Computed values

Calculations on CuPtSr [Imma, orthorhombic] with r²SCAN yield a reflectance (450 nm) of 51 %, a reflectance (550 nm) of 55 %, a reflectance (633 nm) of 58 % and a reflectance (650 nm) of 59 %.

Calculations on valence-band holes in GeO16Sn7 [Immm, orthorhombic] with HSE06+SOC yield a Seebeck coefficient at 300 K (doping 1e+18 per cm³) of 546 μV/K, a Seebeck coefficient at 300 K (doping 1e+19 per cm³) of 349 μV/K, a Seebeck coefficient at 300 K (doping 1e+20 per cm³) of 165 μV/K and a Seebeck coefficient at 300 K (doping 1e+21 per cm³) of 48 μV/K.

With HSE06, we obtain for the Y–Mg complex (Y_Hf–Mg_Hf) in HfZrO4 (hafnium zirconate) [Pc, monoclinic] (alloy with ordered site occupancy) (remark: Mg_Hf–Y_Hf(-3) can rearrange into a lower defect; Mg_Hf–Y_Hf can rearrange into a lower defect) a binding energy (positive if they attract) (Mg_Hf(-2) + Y_Hf(-1) → Mg_Hf–Y_Hf(-3)) of -0.27 eV.

Calculations on GaZr [I41/amd, tetragonal] with r²SCAN yield a nearest neighbours (Ga–Ga) of 2.53 Å and a nearest neighbours (Zr–Ga) of 2.82 Å.

Calculations on Ni5Si3U [Pnma, orthorhombic] with r²SCAN yield a nearest neighbours (Ni–Si) of 2.24 Å and a nearest neighbours (U–Ni) of 2.88 Å.

With r²SCAN, we obtain for Ga3GePdRhSc3 [P-6, hexagonal] a shear modulus of 48.9 GPa, a Young's modulus of 129 GPa, a Poisson ratio of 0.31, a density of 6.67 g/cm³, a hydrostatic bulk modulus of 116 GPa and a universal anisotropy index of 0.87.

With r²SCAN, we obtain for hcp hafnium metal [P63/mmc, hexagonal] a density of states within about 0.2 eV of the Fermi level of 0.669 states/eV per atom.

With r²SCAN+rVV10, we obtain for Br4CaCsK [I4mm, tetragonal] an energy above hull of 53 meV/atom, a cohesive energy of 3.53 eV/atom and a density of 3.28 g/cm³.